Simulation summary

* Ba6 S3 Se5 Zr1 (Fmm2, No. 42): optB88-vdW conventional cell volume 2172 Å³, number of formula units Z 4, volume per atom 36.19 Å³
* Br1 In1 (Cmcm, No. 63): DFT (r2SCAN) unit cell volume (8 atoms) 260.3 Å³
* Ni9 P8 (Fm-3m, No. 225): DFT-PBE volume of the unit cell (68 atoms) 973.1 Å³
* In4NSb3 (P-4m2): PET-MAD-S 1.6 (machine-learned potential) unit-cell volume (8 atoms) 231.1 Å³